Simulation summary

Task: estimate the PBEsol+DMFT result for PtNiSi₂ (P4mm, no. 99).
Answer: electronic heat capacity coefficient γ 2.924 mJ/(mol K²)

Q: What does PBEsol+DMFT give for YMnAl₃ (Pm3̄m, no. 221)?
A: The electronic heat capacity coefficient γ is 4.960 mJ/(mol K²).

Task: estimate the PBEsol+DMFT result for niobium hemicarbide (Nb2C) (P3̄m1, no. 164).
Answer: electronic heat capacity coefficient γ 2.892 mJ/(mol K²)
Experimentally, NbC0.5 (alloy, orthorhombic) has a Sommerfeld coefficient of 0.839 mJ/(mol K²).

Q: What does r²SCAN give for WMn₂Si (Fm3̄m, no. 225)?
A: The lowest optical phonon at the zone centre (negative if imaginary) is 202.3 cm⁻¹, the mean linear thermal expansion coefficient at 300 K is 6.029 10⁻⁶/K, the mean Grüneisen parameter at 300 K is 1.786, the heat capacity at constant pressure at 300 K is 88.16 J/(mol K) and the entropy at 298.15 K is 90.12 J/(mol K).

Task: estimate the r²SCAN result for La5Sn2Sb (I4/mcm).
Answer: energy above hull 40 meV/atom, cohesive energy 4.50 eV/atom, states at Fermi level 0.68 per eV per atom, unenhanced Sommerfeld coefficient 12.80 mJ/(mol K²), density 6.53 g/cm³ and formation energy with spin-orbit coupling -0.917 eV/atom

Q: What does r²SCAN give for Mg6Ni5Rh (Cmmm)?
A: The energy above hull is 53 meV/atom, the cohesive energy is 3.42 eV/atom, the states at Fermi level is 0.32 per eV per atom, the unenhanced Sommerfeld coefficient is 9.1 mJ/(mol K²) and the density is 5.42 g/cm³.

Q: What does GGA-PBEsol give for PbSi₇ (R3, no. 146)?
A: The lowest optical phonon at the zone centre (negative if imaginary) is 69.16 cm⁻¹, the mean linear thermal expansion coefficient at 300 K is 2.103 10⁻⁶/K, the mean Grüneisen parameter at 300 K is 0.247, the heat capacity at constant pressure at 300 K is 172.72 J/(mol K) and the entropy at 298.15 K is 216.40 J/(mol K).

Task: estimate the r²SCAN result for Sr2Cu2CoO2S2 (I4/mmm).
Answer: vibrational entropy (50 K) 32.4 J/(mol K), vibrational entropy (100 K) 99.0 J/(mol K), vibrational entropy (200 K) 209.7 J/(mol K), vibrational entropy (298 K) 287.1 J/(mol K), vibrational entropy (600 K) 435.6 J/(mol K) and vibrational entropy (1000 K) 549.0 J/(mol K)

Q: What does r²SCAN give for Er4Ni13C4 (Cmmm)?
A: The energy above hull is 0.0 meV/atom, the states at Fermi level is 0.47 per eV per atom, the unenhanced Sommerfeld coefficient is 23.3 mJ/(mol K²) and the density is 9.40 g/cm³.

Task: estimate the r²SCAN result for SrRhPdSnSb (P4/nmm, no. 129).
Answer: energy above hull 8 meV/atom, cohesive energy 4.22 eV/atom, states at Fermi level 0.44 per eV per atom, unenhanced Sommerfeld coefficient 5.25 mJ/(mol K²), density 7.94 g/cm³ and formation energy with spin-orbit coupling -0.790 eV/atom

Q: What does r²SCAN give for V₂CuSn (P4/mmm, no. 123)?
A: The energy above hull is 30 meV/atom, the cohesive energy is 4.22 eV/atom, the states at Fermi level is 0.39 per eV per atom, the unenhanced Sommerfeld coefficient is 3.64 mJ/(mol K²), the density is 7.72 g/cm³ and the formation energy with spin-orbit coupling is -0.097 eV/atom.

Task: estimate the PBEsol+DMFT result for RhPt₂ (I4/mmm, no. 139).
Answer: electronic heat capacity coefficient γ 15.072 mJ/(mol K²)

Task: estimate the r²SCAN result for HfZrTiNi₃PdAs₄ (Pm, no. 6).
Answer: energy above hull 36 meV/atom, cohesive energy 5.01 eV/atom, states at Fermi level 0.18 per eV per atom, unenhanced Sommerfeld coefficient 4.6 mJ/(mol K²), density 8.40 g/cm³ and formation energy with spin-orbit coupling -0.798 eV/atom

Q: What does GGA-PBEsol give for L21 ZrCu₂In (at 8 GPa)?
A: The lowest optical phonon at the zone centre (negative if imaginary) is 151.4 cm⁻¹, the mean linear thermal expansion coefficient at 300 K is 9.361 10⁻⁶/K, the mean Grüneisen parameter at 300 K is 1.802, the heat capacity at constant pressure at 300 K is 97.24 J/(mol K) and the entropy at 298.15 K is 139.96 J/(mol K).

Task: estimate the PBEsol+DMFT result for Mo₂GaC MAX phase (P6₃/mmc, no. 194).
Answer: electronic heat capacity coefficient γ 5.832 mJ/(mol K²)

Task: estimate the r²SCAN+U+rVV10 result for Rb₃Mn₂Cl₇ (I4/mmm, no. 139).
Answer: vibrational entropy (50 K) 85 J/(mol K), vibrational entropy (100 K) 214 J/(mol K), vibrational entropy (200 K) 389 J/(mol K), vibrational entropy (298 K) 503 J/(mol K), vibrational entropy (600 K) 707 J/(mol K) and vibrational entropy (1000 K) 859 J/(mol K)